DFT results

According to r2SCAN+U, Zn2FeScO5 (space group Pm) has a unit cell volume (72 atoms) of 833.0 Å³.
At the EAM (force field) level, PdAu (space group R-3m, no. 166) shows a unit cell volume (hexagonal axes, 6 atoms) of 95.06 Å³.
At the DFT (PBEsol) level, Al6BP7 (space group R3m, no. 160) shows a cell volume (hexagonal axes) of 807.6 Å³, a number of formula units Z of 3 and a volume per atom of 19.23 Å³.
At the r2SCAN meta-GGA level, BaFe2P2 (space group I4/mmm, no. 139) shows a unit cell volume (10 atoms) of 193.0 Å³.
At the r2SCAN meta-GGA level, Ca2Pd2AgAu5 (space group P4/mbm, no. 127) shows a unit cell volume (20 atoms) of 387.6 Å³.
At the SOGGA level, Lu2SbBi (space group R-3m) shows a volume of the unit cell (hexagonal axes, 12 atoms) of 331.3 Å³.
At the HSE06 hybrid DFT level, NaSrTiBiO6 (space group F-43m) shows a volume of the conventional unit cell (Z = 4) of 509.1 Å³.
At the r2SCAN+rVV10 level, KMg3Sn2Sb3O15 (space group P-3, no. 147) shows a unit-cell volume (48 atoms) of 577.9 Å³.
According to r2SCAN+rVV10, RbAu(OH)4 (space group I222, no. 23) has a unit cell volume (Z = 2) of 226.6 Å³.
According to HSE06 hybrid DFT, Cs2CdSnBr6 (space group Fm-3m, no. 225) has a volume of the unit cell of 1493 Å³ and a number of atoms in the cell of 40.
At the DFT (PBEsol) level, Co3NiSi8 (space group Pmmm, no. 47) shows a cell volume of 150.8 Å³ and a number of atoms in the cell of 12.
According to PET-OMAD-S (machine-learned potential), In3PAs2 (space group Imm2) has a cell volume of 327.0 Å³ and a number of formula units Z of 2.
According to HSE06 hybrid DFT, MgGaAlSeS2Te (space group P1, no. 1) has a unit-cell volume (7 atoms) of 178.8 Å³.
According to PET-MAD-S 1.6 (machine-learned potential), Cu2ZnSiTe4 (space group Ama2, no. 40) has a conventional cell volume (Z = 4) of 853.0 Å³.
According to SevenNet-l3i5+D3(BJ) (machine-learned potential), YbOBr (space group P4/nmm, no. 129) has a unit cell volume (Z = 2) of 114.7 Å³.
According to r2SCAN meta-GGA, Ca2Pt4GaSn3 (space group P-4m2, no. 115) has a cell volume (10 atoms) of 214.3 Å³.
According to AM05, Ge2SnS3 (space group Pmmn, no. 59) has a cell volume V of 258.2 Å³ and a number of atoms in the cell of 12.
According to SevenNet-0 (machine-learned potential), SrLaVO4 (space group Cmmm, no. 65) has a conventional cell volume of 392.4 Å³, a number of formula units Z of 4 and a volume per atom of 14.01 Å³.
According to DFT (PBE), TmFeRhPb4 (space group Pnma, no. 62) has a cell volume of 679.6 Å³ and a number of atoms in the cell of 28.
At the HSE06 hybrid DFT level, Ba5OS4 (space group I4, no. 79) shows a volume of the conventional unit cell of 616.6 Å³, a number of atoms in the cell of 20 and a volume per atom of 30.83 Å³.
According to PET-MAD-S 1.6 (machine-learned potential), ScAl3O6 (space group P-3m1) has a volume of the unit cell of 97.19 Å³ and a number of atoms in the cell of 10.
According to r2SCAN+rVV10, Na2MgSnTe4 (space group C2) has a unit cell volume of 522.9 Å³ and a number of formula units Z of 2.
At the SevenNet-l3i5 (machine-learned potential) level, TiSi2O6 (space group C2, no. 5) shows a unit cell volume of 278.7 Å³ and a number of atoms in the cell of 18.
According to r2SCAN+rVV10, RaSe3S4 (space group P3) has a volume of the conventional unit cell (Z = 3) of 691.7 Å³.